crystal; symmetry; system; method; volume per atom [A^3/atom]
rhombohedral Rh4SiP; R-3m; -; r2SCAN; 14.2
SrAuZn; Pnma; -; SevenNet-l3i5 (machine-learned potential); 24.5
hexagonal Nb4TiCN4; P-6m2; -; rSCAN; 10.9
cubic Sc2AgGa; Fm-3m; -; r2SCAN; 19.4
orthorhombic BiRuF7; P212121; -; r2SCAN+rVV10; 14.6
Sr2PtAl; R3m; -; r2SCAN; 34.1
Pt2ZnGe2; P-3m1; at 8 GPa; vdW-DF3-opt2; 16.1
monoclinic Tl3GdBr6; P21/c; -; r2SCAN+rVV10; 34.8
monoclinic Cd4HgSeTe4; Cm; -; PET-OMat-S (machine-learned potential); 35.1
monoclinic CH5NO2; Pc; 4 GPa; r2SCAN+D4; 7.2
tetragonal Pd4Zn2InSn; P4/mmm; -; r2SCAN; 15.8
trigonal AuSnSb; P3m1; 6 GPa; LDA; 22.2
LaMgBi2; P4/mmm; -; r2SCAN+rVV10; 29.2
Ca2CdSe3; C2/c; -; r2SCAN+rVV10; 24.8
tetragonal BaZn2Bi2; I4/mmm; -; PET-OMat-S (machine-learned potential); 29.3
Hf0.619Pt0.381Se2; P-3m1; random mixed crystal; r2SCAN+rVV10; 24.2
Pb2CeS4; Pbam; -; r2SCAN+rVV10; 26.5
monoclinic CuTcF7; C2/c; -; r2SCAN; 15.2
monoclinic Cs2ThBr4Cl2; C2/m; -; r2SCAN+rVV10; 36.1
monoclinic WAlSe4; C2/m; -; PET-MAD-S 1.6 (machine-learned potential); 21.7
NiCuAl2; Fm-3m; -; LDA; 11.9
Ba4YCuW2O12; P4/mmm; -; r2SCAN; 14.4
hexagonal LaPdHg; P-62m; -; r2SCAN; 23.8
monoclinic Co2GeTe5; C2/m; -; r2SCAN+rVV10; 24.5